{"compound": "NpCdSr₂O₆", "space_group": "P2₁/c", "method": "r2SCAN+U", "shortest Np–O distance [Å]": 2.06, "shortest Cd–O distance [Å]": 2.29, "shortest Sr–O distance [Å]": 2.50}
{"compound": "Rb2Li3F5", "space_group": "Ibam", "method": "r2SCAN", "electric field gradient (EFG) V_zz at rubidium nuclei [×10²¹ V/m²]": 1.78, "EFG asymmetry parameter η at the Rb site": 0.54, "absolute value of eQV_zz/h at the rubidium nucleus [MHz]": 5.76, "frequency of the uppermost Rb NQR line [MHz]": 3.02}
{"compound": "HfTa₂C₂Si", "space_group": "I4mm", "method": "r2SCAN", "average DOS within approximately ±0.2 eV of the Fermi level [states/eV per atom]": 0.323}
{"compound": "BiCa₂F", "space_group": "P2₁/c", "method": "r2SCAN+rVV10", "phonon cut-off frequency ν_max [cm^-1]": 379, "highest LO phonon frequency at Γ [cm^-1]": 370, "average phonon frequency [cm^-1]": 172, "Debye temperature from the first moment of the phonon density of states [K]": 329, "maximum phonon gap [cm^-1]": 0, "E_ZPE [meV per atom]": 31.9}
{"compound": "AlFe₂Cr", "space_group": "P4/mmm", "method": "HSE06", "theoretical E_gap [eV]": 0.00}
{"compound": "C₄H₁₁ClSi", "space_group": "Pna2₁", "method": "HSE06", "theoretical E_gap [eV]": 6.82}
{"compound": "C6H5CuN4O2S", "space_group": "P21/c", "method": "r2SCAN+rVV10", "mean atoms-in-molecules (AIM) charge on Cu [e]": 0.68, "mean atoms-in-molecules (AIM) charge on C [e]": 0.44, "mean atoms-in-molecules (AIM) charge on O [e]": -0.52, "mean atoms-in-molecules (AIM) charge on N [e]": -0.93, "mean atoms-in-molecules (AIM) charge on H [e]": 0.26, "mean atoms-in-molecules (AIM) charge on S [e]": 0.13}
{"compound": "TaCoAu", "space_group": "Cmcm", "method": "r2SCAN", "stiffness matrix element C11 [GPa]": 261, "stiffness matrix element C12 [GPa]": 138, "stiffness matrix element C13 [GPa]": 156, "stiffness matrix element C22 [GPa]": 305, "stiffness matrix element C23 [GPa]": 159, "stiffness matrix element C33 [GPa]": 278}
{"compound": "Sc₀.₇₅Mn₀.₂₅B₂", "space_group": "P6/mmm", "system": "random solid solution", "method": "r2SCAN", "formation enthalpy [eV/atom]": -0.74}
{"compound": "Sr₃B₂N₄", "space_group": "Pm3̄m", "system": "holes", "method": "r2SCAN + spin-orbit coupling", "(PF/τ)_max (300 K) [×10¹⁰ W/(m K² s)]": 11, "(PF/τ)_max (600 K) [×10¹⁰ W/(m K² s)]": 25, "(PF/τ)_max (900 K) [×10¹⁰ W/(m K² s)]": 34}
{"compound": "V₁₀Mg₉O₂₄", "space_group": "P1̄", "method": "r2SCAN+U", "E_hull [meV per atom]": 87, "mass per unit volume [g/cm^3]": 4.07}
{"compound": "Ca₄C₃S", "space_group": "R3m", "method": "r2SCAN+rVV10", "E_hull [meV per atom]": 101, "atomization energy per atom [eV/atom]": 5.09, "mass per unit volume [g/cm^3]": 2.23}
{"compound": "InTlBa₂", "space_group": "Amm2", "method": "r2SCAN", "ε_2 at 0.5 eV excluding the intraband (Drude) term": 29, "ε_2 at 0.75 eV excluding the intraband (Drude) term": 28, "ε_2 at 1 eV excluding the intraband (Drude) term": 44, "ε_2 at 1.25 eV excluding the intraband (Drude) term": 31, "ε_2 at 1.5 eV excluding the intraband (Drude) term": 21, "ε_2 at 2 eV excluding the intraband (Drude) term": 21}
{"compound": "ZnInPS", "space_group": "R3m", "method": "r2SCAN", "powder SHG coefficient [pm/V]": 23.0, "largest nonlinear optical coefficient d with fundamental and second harmonic polarised in the same direction [pm/V]": 46.3, "nonlinear optical Miller delta δ_M [pm/V]": 0.092}
{"compound": "R3̄m RbPrSe₂ (101̄4) on I4/mmm SnF₄ (001)", "method": "r2SCAN+rVV10", "W_sep [J m⁻²]": 0.395, "closest atomic contact across the interface [Å]": 2.59, "interface dipole potential step ΔV [eV]": -2.12}
{"compound": "Bi₂MgCa₂", "space_group": "P2₁/c", "method": "r2SCAN+rVV10", "stiffness matrix element C44 [GPa]": 19.8, "stiffness matrix element C55 [GPa]": 13.4, "stiffness matrix element C66 [GPa]": 22.8, "stiffness matrix element C15 [GPa]": 6.0, "stiffness matrix element C25 [GPa]": 0.5, "stiffness matrix element C35 [GPa]": 2.8}
{"compound": "Ti₂Sr₂O₅(100) surface", "space_group": "P4/mmm", "system": "top layer Sr₂O₂, then Ti₂O₃", "method": "r2SCAN", "electron work function [eV]": 1.36}
{"compound": "CoCdMgAs₂O₈", "space_group": "P1", "system": "(001) plane strained biaxially by +1.6%", "method": "PBEsol", "longest Mg bond length in the first coordination shell [Å]": 2.147, "(001) out-of-plane strain [%]": -0.930}
{"compound": "AlZnCa(100) surface", "space_group": "Imm2", "system": "9.0 Å thick film", "method": "HSE06", "remark": "doubtful", "average DOS within approximately ±0.2 eV of the Fermi level [states/eV per atom]": 0.482}
{"compound": "NpHg₂O₄", "space_group": "P1̄", "method": "r2SCAN+rVV10", "remark": "without scattering by spins", "κ_L along a at 300 K (BTE, r2SCAN) [W m⁻¹ K⁻¹]": 4.38, "lattice thermal conductivity along the b axis at 300 K (BTE, r2SCAN) [W m⁻¹ K⁻¹]": 1.84, "c-axis lattice thermal conductivity at 300 K from the Boltzmann transport equation with r2SCAN [W m⁻¹ K⁻¹]": 2.93, "average lattice thermal conductivity κ_L at 300 K without isotope scattering (Boltzmann transport equation, r2SCAN) [W m⁻¹ K⁻¹]": 2.82, "highest principal lattice thermal conductivity (LTC) at 300 K from an r2SCAN phonon BTE calculation [W m⁻¹ K⁻¹]": 4.91}
{"compound": "C₁₃H₁₄BrN₃O₂", "space_group": "P1̄", "method": "HSE06", "theoretical E_gap [eV]": 4.30}
{"compound": "HgCuSCl(001) surface", "space_group": "Pmma", "system": "top layer Cl, then Cu₂Hg", "method": "r2SCAN+rVV10", "theoretical band gap at the surface [eV]": 0.74}
{"compound": "AuSr₈P₅", "space_group": "I4̄", "method": "r2SCAN+rVV10", "conduction-band effective mass [m0]": 2.50}
{"compound": "Cu₄Sc₃Si₄", "space_group": "Immm", "method": "r2SCAN", "a-axis resistivity at 300 K [uOhm cm]": 12, "ρ (I ∥ b) at 300 K [uOhm cm]": 16, "electrical resistivity along the c axis at 300 K [uOhm cm]": 29}